SrCaSe2 (R-3m) by r2SCAN+rVV10 shifted to the HSE06 gap -> refractive index at long wavelengths 2.21, electronic permittivity 4.86, refractive index at 589 nm 2.31, birefringence at long wavelengths 0.002, birefringence at 589 nm 0.003, Abbe number 16
TlCaSeBr (R3m, rhombohedral) by r2SCAN+rVV10 shifted to the HSE06 gap -> refractive index at long wavelengths 2.28, electronic permittivity 5.21, refractive index at 589 nm 2.42, birefringence at long wavelengths 0.031, birefringence at 589 nm 0.030, Abbe number 12
Rb3LiU3Se8 (R-3m) by r2SCAN+rVV10 shifted to the HSE06 gap -> refractive index at long wavelengths 2.34, electronic permittivity 5.48, refractive index at 589 nm 2.84, birefringence at long wavelengths 0.400, birefringence at 589 nm 0.991, onset of direct absorption at 1 per μm 2.28 eV
P4O3S6 (P21/m, monoclinic) by r2SCAN+rVV10 shifted to the HSE06 gap -> refractive index at long wavelengths 2.08, electronic permittivity 4.35, refractive index at 589 nm 2.16, birefringence at long wavelengths 0.088, birefringence at 589 nm 0.097, Abbe number 20
PdPtF6 (R-3) by r2SCAN shifted to the HSE06 gap -> refractive index at long wavelengths 1.90, electronic permittivity 3.59, refractive index at 589 nm 1.97, birefringence at long wavelengths 0.054, birefringence at 589 nm 0.066, Abbe number 16
LaRhF7 (P21/c) by r2SCAN shifted to the HSE06 gap -> refractive index at long wavelengths 1.65, electronic permittivity 2.74, refractive index at 589 nm 1.74, birefringence at long wavelengths 0.063, birefringence at 589 nm 0.150, onset of direct absorption at 1 per μm 2.39 eV
GePSe (Pnna, orthorhombic) by r2SCAN+rVV10 shifted to the HSE06 gap -> refractive index at long wavelengths 2.87, electronic permittivity 8.22, refractive index at 589 nm 3.17, birefringence at long wavelengths 0.150, birefringence at 589 nm 0.193, onset of direct absorption at 1 per μm 2.49 eV
PbHgPaBr6 (P-31c, trigonal) by r2SCAN+rVV10 shifted to the HSE06 gap -> refractive index at long wavelengths 1.91, electronic permittivity 3.65, refractive index at 589 nm 1.97, birefringence at long wavelengths 0.036, birefringence at 589 nm 0.041, Abbe number 20
CsTiBr4 (C2/c, monoclinic) by r2SCAN+U+rVV10 shifted to the HSE06 gap -> refractive index at long wavelengths 1.82, electronic permittivity 3.33, refractive index at 589 nm 1.89, birefringence at long wavelengths 0.137, birefringence at 589 nm 0.184, Abbe number 16
TlHgBr3 (P21/m, monoclinic) by r2SCAN+rVV10 shifted to the HSE06 gap -> refractive index at long wavelengths 2.16, electronic permittivity 4.66, refractive index at 589 nm 2.28, birefringence at long wavelengths 0.207, birefringence at 589 nm 0.232, Abbe number 12
Mg2FeRuO6 (R3) by r2SCAN+U shifted to the HSE06 gap -> refractive index at long wavelengths 2.45, electronic permittivity 6.01, refractive index at 589 nm 2.70, birefringence at long wavelengths 0.013, birefringence at 589 nm 0.002, onset of direct absorption at 1 per μm 2.76 eV
La5As4N (I4) by r2SCAN+rVV10 shifted to the HSE06 gap -> refractive index at long wavelengths 3.80, electronic permittivity 14.4, refractive index at 589 nm 3.16, birefringence at long wavelengths 0.311, birefringence at 589 nm 0.279, onset of direct absorption at 1 per μm 0.56 eV
nickel dicyanamide (P42/mnm, tetragonal) by r2SCAN shifted to the HSE06 gap -> refractive index at long wavelengths 1.70, electronic permittivity 2.88, refractive index at 589 nm 1.72, birefringence at long wavelengths 0.462, birefringence at 589 nm 0.487, Abbe number 39
BaIr4In2Sn4 (I-42m, tetragonal) by r2SCAN shifted to the HSE06 gap+SOC -> refractive index at long wavelengths 4.79, electronic permittivity 23.0, refractive index at 589 nm 4.89, birefringence at long wavelengths 0.265, birefringence at 589 nm 0.438, onset of direct absorption at 1 per μm 0.44 eV
Rb2NbSe3 (P-1, triclinic) by r2SCAN+rVV10 shifted to the HSE06 gap -> refractive index at long wavelengths 2.19, electronic permittivity 4.78, refractive index at 589 nm 2.39, birefringence at long wavelengths 0.233, birefringence at 589 nm 0.183, onset of direct absorption at 1 per μm 2.04 eV
Na2Tl2OBr2 (I4/mmm, tetragonal) by r2SCAN+rVV10 shifted to the HSE06 gap -> refractive index at long wavelengths 2.08, electronic permittivity 4.31, refractive index at 589 nm 2.19, birefringence at long wavelengths 0.080, birefringence at 589 nm 0.118, Abbe number 12
InI2Br (P-1, triclinic) by r2SCAN+rVV10 shifted to the HSE06 gap -> refractive index at long wavelengths 2.21, electronic permittivity 4.89, refractive index at 589 nm 2.35, birefringence at long wavelengths 0.065, birefringence at 589 nm 0.075, onset of direct absorption at 1 per μm 2.99 eV
NaBiCd2O4 (I-4m2, tetragonal) by r2SCAN shifted to the HSE06 gap+SOC -> refractive index at long wavelengths 2.81, electronic permittivity 7.89, refractive index at 589 nm 2.67, birefringence at long wavelengths 0.357, birefringence at 589 nm 0.189, onset of direct absorption at 1 per μm 0.76 eV
K2Pb3(CO3)3F2 (P63/mmc, hexagonal) by r2SCAN shifted to the HSE06 gap+SOC -> refractive index at long wavelengths 1.87, electronic permittivity 3.50, refractive index at 589 nm 1.92, birefringence at long wavelengths 0.187, birefringence at 589 nm 0.206, Abbe number 24
Fr2CrSe2 (Ibam) by r2SCAN+rVV10 shifted to the HSE06 gap -> refractive index at long wavelengths 2.09, electronic permittivity 4.36, refractive index at 589 nm 2.29, birefringence at long wavelengths 0.116, birefringence at 589 nm 0.147, onset of direct absorption at 1 per μm 2.20 eV
BaCu2SnSe4 (Ama2) by r2SCAN+rVV10 shifted to the HSE06 gap -> refractive index at long wavelengths 2.79, electronic permittivity 7.79, refractive index at 589 nm 3.41, birefringence at long wavelengths 0.178, birefringence at 589 nm 0.451, onset of direct absorption at 1 per μm 1.64 eV
Y2Sc4S9 (P-3c1, trigonal) by r2SCAN shifted to the HSE06 gap -> refractive index at long wavelengths 2.51, electronic permittivity 6.30, refractive index at 589 nm 2.70, birefringence at long wavelengths 0.005, birefringence at 589 nm 0.002, Abbe number 9.3
Na6OSe2 (P-3m1, trigonal) by r2SCAN shifted to the HSE06 gap -> refractive index at long wavelengths 1.96, electronic permittivity 3.86, refractive index at 589 nm 2.09, birefringence at long wavelengths 0.027, birefringence at 589 nm 0.012, onset of direct absorption at 1 per μm 2.57 eV
Lu2Te3 (Fddd) by r2SCAN shifted to the HSE06 gap+SOC -> refractive index at long wavelengths 2.95, electronic permittivity 8.67, refractive index at 589 nm 3.75, birefringence at long wavelengths 0.011, birefringence at 589 nm 0.015, onset of direct absorption at 1 per μm 1.90 eV
Sb2TeSe2 (R3m) by r2SCAN shifted to the HSE06 gap+SOC -> refractive index at long wavelengths 5.48, electronic permittivity 30.0, refractive index at 589 nm 5.19, birefringence at long wavelengths 0.740, birefringence at 589 nm 1.434, onset of direct absorption at 1 per μm 0.40 eV
Na2ZnPd2O6 (C2/m, monoclinic) by r2SCAN shifted to the HSE06 gap -> refractive index at long wavelengths 2.34, electronic permittivity 5.48, refractive index at 589 nm 2.49, birefringence at long wavelengths 0.359, birefringence at 589 nm 0.438, Abbe number 11
Na2Pb3HfS6 (C2/m) by r2SCAN shifted to the HSE06 gap -> refractive index at long wavelengths 2.79, electronic permittivity 7.80, refractive index at 589 nm 3.10, birefringence at long wavelengths 0.205, birefringence at 589 nm 0.319, onset of direct absorption at 1 per μm 2.66 eV
TlBSe4 (C2/c, monoclinic) by r2SCAN+rVV10 shifted to the HSE06 gap -> refractive index at long wavelengths 2.67, electronic permittivity 7.13, refractive index at 589 nm 3.03, birefringence at long wavelengths 0.419, birefringence at 589 nm 0.478, onset of direct absorption at 1 per μm 2.23 eV
PbIn2UBr8 (P-1, triclinic) by r2SCAN+U shifted to the HSE06 gap -> refractive index at long wavelengths 2.01, electronic permittivity 4.05, refractive index at 589 nm 2.19, birefringence at long wavelengths 0.141, birefringence at 589 nm 0.355, onset of direct absorption at 1 per μm 2.15 eV
C16H28N10O10Zn (P-1, triclinic) by r2SCAN+rVV10 shifted to the HSE06 gap -> refractive index at long wavelengths 1.65, electronic permittivity 2.74, refractive index at 589 nm 1.68, birefringence at long wavelengths 0.141, birefringence at 589 nm 0.152, Abbe number 40
EuIn2Se2S2 (Cccm) by r2SCAN+rVV10 shifted to the HSE06 gap -> refractive index at long wavelengths 2.49, electronic permittivity 6.20, refractive index at 589 nm 2.69, birefringence at long wavelengths 0.294, birefringence at 589 nm 0.294, onset of direct absorption at 1 per μm 1.80 eV
NaCoGaF6 (P-31c) by r2SCAN+U shifted to the HSE06 gap -> refractive index at long wavelengths 1.44, electronic permittivity 2.06, refractive index at 589 nm 1.44, birefringence at long wavelengths 0.031, birefringence at 589 nm 0.032, Abbe number 85